[DFT-PBE] TaWMo2 [Fm-3m]: unit cell volume (Z = 4) = 261.7 Å³
[HSEsol] Ba3Cd3SbAs2H3 [R3]: unit-cell volume (hexagonal axes) = 834.7 Å³, number of formula units Z = 3
[PET-MAD-S 1.6 (machine-learned potential)] Ca3N2 [P-3m1, No. 164]: volume of the unit cell (Z = 1) = 86.38 Å³, volume per atom = 17.28 Å³
[PET-OMAD-S (machine-learned potential)] BaSrHf2S6 [P-6m2, No. 187]: conventional cell volume (10 atoms) = 237.0 Å³
[BEEF-vdW] L12 LaPd3: unit cell volume (Z = 1) = 78.04 Å³
[PET-MAD-S 1.6 (machine-learned potential)] CsNO3 [Pmmn, No. 59]: conventional cell volume = 175.8 Å³, number of formula units Z = 2, volume per atom = 17.58 Å³
[r²SCAN+U] Ba6Cr5SiO16 [R3, No. 146]: volume of the conventional unit cell (hexagonal axes) = 2438 Å³, number of atoms in the cell = 168
[DFT-r2SCAN] YPt7Sn2P2 [I4/mmm]: cell volume = 457.9 Å³, number of formula units Z = 2
[PET-OMat-S (machine-learned potential)] CrFeC2 [P-6m2, No. 187]: volume of the unit cell = 37.89 Å³, number of formula units Z = 1, volume per atom = 9.472 Å³
[DFT-r2SCAN] Pd5Au2O8 [P-1, No. 2]: unit-cell volume = 198.8 Å³, number of atoms in the cell = 15
[HSEsol] TlSrI3 [Cmcm, No. 63]: cell volume = 832.8 Å³, number of atoms in the cell = 20
[optPBE-vdW] RbK2NaBr4 [P2/m, No. 10]: unit-cell volume = 285.7 Å³, number of formula units Z = 1
[PET-MAD-S 1.6 (machine-learned potential)] Na2Hg2TeSe [C2/m]: volume of the unit cell = 754.8 Å³, number of formula units Z = 4
[DFT (LDA)] MgCu2-type HfMo2: unit cell volume = 412.6 Å³, number of formula units Z = 8
[r²SCAN+rVV10] InGaCl3 [P2_1/c, No. 14]: conventional cell volume (20 atoms) = 578.8 Å³, volume per atom = 28.94 Å³
[DFT-PBEsol] Sr2SbSnP [P2_1/m, No. 11]: unit cell volume (10 atoms) = 323.6 Å³
[DFT-r2SCAN] MnPt12Sn3 [P4/mmm, No. 123]: volume of the conventional unit cell = 255.8 Å³, number of formula units Z = 1
[DFT-PBEsol] CaMgCu [P4/nmm]: cell volume V = 134.8 Å³, number of atoms in the cell = 6
[DFT-r2SCAN] Zr5Si [Cmmm, No. 65]: unit-cell volume (Z = 2) = 253.2 Å³
[r²SCAN+rVV10] BaBiPo8 [I4mm]: cell volume V (Z = 2) = 769.0 Å³
[LAK] CrCd3 [Pm-3m, No. 221] (remark: not the ground state): cell volume = 86.80 Å³, number of atoms in the cell = 4, volume per atom = 21.70 Å³
[DFT-PBEsol] HfGe2Si3N8 [R-3m]: unit cell volume (hexagonal axes) = 406.4 Å³, number of atoms in the cell = 42
[DFT-PBEsol] cubic perovskite CsPbBr3: cell volume V (Z = 1) = 202.0 Å³
[PBE0] orthorhombic Al2W3O12: unit cell volume (68 atoms) = 1059 Å³